First-principles data

When Sr6IrAg in P-31c is calculated with r²SCAN, the magnetic moment per atom is 0.03 μB/atom. We ran r²SCAN on Ag5AuCd4 in P-1 and found that its magnetic moment per atom is 0.00 μB/atom. When Y3Co3Si7 in Amm2 is calculated with r²SCAN, the magnetic moment per atom is 0.00 μB/atom. We ran r2SCANh on Sr2SiS4 in P2_1 and found that its magnetic moment per atom is 0.00 μB/atom. When InTiVBr6 in C2 is calculated with r2SCAN+U+rVV10, the magnetic moment per atom is 0.44 μB/atom. We ran r²SCAN on Li2ZnSnS4 in Pmn2_1 and found that its magnetic moment per atom is 0.00 μB/atom. When Ba3LuCrS6 in R-3c is calculated with r2SCAN+rVV10, the magnetic moment per atom is 0.00 μB/atom. We ran r²SCAN on Ca8CdTl2 in C2/m and found that its magnetic moment per atom is 0.02 μB/atom. When Hf2CrMn3 in R-3m (under uniaxial strain of +1.5% in the [1-100] direction) is calculated with r2SCAN+rVV10 (remark: doubtful), the magnetic moment per atom is 0.59 μB/atom. When Hf3RuCo2 in P-3m1 is calculated with GGA-PBEsol, the magnetic moment per atom is 0.27 μB/atom. We ran r²SCAN on Sc2Re in I4/mcm (remark: the magnetic order is undecided) and found that its magnetic moment per atom is 0.10 μB/atom. We ran optB86b-vdW on L21 Co2TiGa and found that its magnetic moment per atom is 0.25 μB/atom. As measured, Co2TiGa (Fm-3m) has a saturation moment per atom of 0.205 μB (L2_1). When L12 NiPt3 in Pm-3m is calculated with DFT-LDA (remark: doubtful), the magnetic moment per atom is 0.21 μB/atom. We ran HSE on SrPH in R3m and found that its magnetic moment per atom is 0.00 μB/atom. When CdC2Br2 in P-3m1 is calculated with vdW-DF-cx, the magnetic moment per atom is 0.00 μB/atom. When Fe4Ni7Cu in P-1 is calculated with r²SCAN, the magnetic moment per atom is 1.38 μB/atom. We ran rSCAN on KNaMnH6 in F-43m and found that its magnetic moment per atom is 0.33 μB/atom. We ran r²SCAN on Sc3Al2 in P4_2/mnm and found that its magnetic moment per atom is 0.00 μB/atom. When Li2FeTiO4 in Cc is calculated with r2SCAN+U, the magnetic moment per atom is 0.00 μB/atom. When CuGaSeS in Cc is calculated with HSE, the magnetic moment per atom is 0.00 μB/atom. When Co2Cu4AgPt in Pmm2 is calculated with OFR2, the magnetic moment per atom is 0.48 μB/atom. When La2PdIrO6 in P-1 is calculated with r²SCAN, the magnetic moment per atom is 0.00 μB/atom. When rock salt zirconium(II) oxide is calculated with r2SCAN+rVV10, the magnetic moment per atom is 0.00 μB/atom. When WPd2 in I4/mmm is calculated with r²SCAN, the magnetic moment per atom is 0.00 μB/atom. We ran r²SCAN on Mn3Fe2Co(010) surface in Cmm2 (3.9 Å thick layer) and found that its magnetic moment per atom is 3.36 μB/atom. We ran r²SCAN on CuGaSi2 in P3m1 and found that its magnetic moment per atom is 0.00 μB/atom. When MgZnSnO4 in P4_122 is calculated with r²SCAN, the magnetic moment per atom is 0.00 μB/atom. When V3CrC in C2/m is calculated with r²SCAN, the magnetic moment per atom is 0.00 μB/atom. We ran r2SCAN+rVV10 on Ti3PbO in Pm-3m and found that its magnetic moment per atom is 0.78 μB/atom. When zirconium triselenide (ZrSe3) in P2_1/m is calculated with r2SCAN+rVV10, the magnetic moment per atom is 0.00 μB/atom. We ran GGA-PBEsol on Fe4Co3Ni in Pmmm and found that its magnetic moment per atom is 2.09 μB/atom. We ran BLYP on alpha′-NaV2O5 (remark: in its own antiferromagnetic order) and found that its magnetic moment per atom is 0.00 μB/atom.